Computed values

Compound & Space group & Theory & Distance to the convex hull [meV per atom] & E_coh [eV per atom] & Mass density [g/cm³] & Formation energy E_f calculated with spin–orbit coupling (SOC) [eV per atom] \\
\hline
zinc beryllium tungsten nitride Zn2BeWN4 & Pmn21 & r2SCAN & 23 & 4.82 & 7.18 & -0.576 \\